crystal	space group	method	highest vibration at Γ, with the longitudinal shift [cm⁻¹]
PtPdGe2Se2	P2_1, No. 4	r2SCAN+rVV10	253